{"compound": "ordered W₀.₃₇₅Mo₀.₆₂₅", "space_group": "P4/mmm", "method": "r2SCAN", "volume [Å³/atom]": 15.7}
{"compound": "PdNiGe", "space_group": "P4/nmm", "method": "r2SCAN+rVV10", "volume [Å³/atom]": 13.3}
{"compound": "Ga₃AlN₃P", "space_group": "R3m", "system": "(0001) plane strained biaxially by -1.5%", "method": "PBEsol", "volume [Å³/atom]": 12.8}
{"compound": "Sr₃(SeO₃)₂Cl₂", "space_group": "C2", "method": "r2SCAN", "volume [Å³/atom]": 18.8}
{"compound": "Hf₂Ta₃Ir", "space_group": "P6₃/mmc", "method": "r2SCAN", "volume [Å³/atom]": 19.0}
{"compound": "Zr₄Ta₂SiC₄", "space_group": "C2/m", "method": "MACE-MPA-0 (machine-learned potential)", "volume [Å³/atom]": 14.5}
{"compound": "ordered Ge₀.₂₅Si₀.₇₅", "space_group": "R3̄", "system": "+1% axial strain in the [0001] direction", "method": "r2SCAN", "volume [Å³/atom]": 19.0}
{"compound": "Y2IrSi", "space_group": "Amm2", "method": "MACE-MPA-0 (machine-learned potential)", "volume [Å³/atom]": 22.2}
{"compound": "WCu₄Al", "space_group": "Cmmm", "method": "optB88-vdW", "volume [Å³/atom]": 13.1}
{"compound": "Ca₂Al₂S₂Se₃", "space_group": "P3̄m1", "method": "r2SCAN+D3(BJ)", "volume [Å³/atom]": 24.5}
{"compound": "Ca₂TeF₂", "space_group": "P3̄m1", "system": "(112̄0) plane strained biaxially by -0.5%", "method": "HSE06", "volume [Å³/atom]": 21.0}
{"compound": "YAgO", "space_group": "P4/nmm", "method": "r2SCAN", "volume [Å³/atom]": 18.4}
{"compound": "LaRu₄P₁₂", "space_group": "Im3̄", "method": "B3LYP", "volume [Å³/atom]": 16.0}
{"compound": "CaScAu2Pb2", "space_group": "P-3m1", "method": "LDA", "remark": "doubtful: it relaxed to a cell whose proportions differ from the given one's by over 8%", "volume [Å³/atom]": 22.5}
{"compound": "ordered Hg₀.₇₅Cd₀.₂₅Te", "space_group": "P4̄3m", "method": "r2SCAN+rVV10", "volume [Å³/atom]": 34.7}
{"compound": "CrPdPt4", "space_group": "Pmmm", "method": "r2SCAN", "volume [Å³/atom]": 14.9}